compound	symmetry	case	method	remark	largest local magnetic moment (spin contribution) [Bohr magnetons]
BaRh2F12	P-1	sheet, 1 layer	DFT-r2SCAN	-	1.064
rhombohedral RhCoLa2O6	R-3, no. 148	-	HISS	doubtful: the cells may be in different spin or electronic states, so their differences needn't come from the stated change	2.635
Fe2Si	P-3m1	-	DFT-HSE06	-	3.092